Task: estimate the r2SCAN+rVV10 result for CaNi3O6 in C2/m.
Answer: largest atom-resolved magnetic moment 1.59 Bohr magnetons, net magnetization 0.00 T and energy change from FM to the most stable non-FM ordering -8 meV per magnetic atom

Task: estimate the r2SCAN+rVV10 result for Cu3Au-type VPt3.
Answer: largest atom-resolved magnetic moment 1.67 Bohr magnetons, net magnetization 0.27 T, abs(P(EF)) 64 % and energy change from FM to the most stable non-FM ordering 42.1 meV per magnetic atom
Measurements on it find a saturation moment per atom of 0.0253 μB (Cu3Au type, atomically ordered). Measurements on VPt3 (phase not stated) find an ordered moment of 1 μB (for V, 1.7 K, atomically ordered).

Q: What does r²SCAN give for Fe4 Ge4 Th1 Y1 in P4/mmm, tetragonal (remark: the magnetic order is undecided)?
A: The largest atom-resolved magnetic moment is 2.83 Bohr magnetons, the net magnetization is 0.00 T, the abs(P(EF)) is 0.0 % and the energy change from FM to the most stable non-FM ordering is -1.3 meV per magnetic atom.

Task: estimate the r²SCAN result for LaMnTl in P4/nmm.
Answer: largest atom-resolved magnetic moment 4.27 Bohr magnetons, net magnetization 0.00 T, abs(P(EF)) 0.0 % and energy change from FM to the most stable non-FM ordering -135 meV per magnetic atom

Q: What does r2SCAN+U give for Co1 Nb2 O6 in P42/mnm, tetragonal?
A: The largest atom-resolved magnetic moment is 2.62 Bohr magnetons, the net magnetization is 0.00 T and the energy change from FM to the most stable non-FM ordering is -3 meV per magnetic atom.

Task: estimate the r2SCAN+U result for F6 Na1 V2 in P312, trigonal (remark: the magnetic order is undecided).
Answer: largest atom-resolved magnetic moment 2.18 Bohr magnetons, net magnetization 0.50 T and energy change from FM to the most stable non-FM ordering 0.0 meV per magnetic atom

Q: What does r2SCAN+U give for Mn1 O3 Rh1 in C2, monoclinic?
A: The largest atom-resolved magnetic moment is 3.46 Bohr magnetons, the net magnetization is 0.00 T and the energy change from FM to the most stable non-FM ordering is -2 meV per magnetic atom.

Q: What does r2SCAN+rVV10 give for Br6 F1 Li4 V1 in I-4m2, tetragonal?
A: The largest atom-resolved magnetic moment is 1.82 Bohr magnetons and the net magnetization is 0.00 T.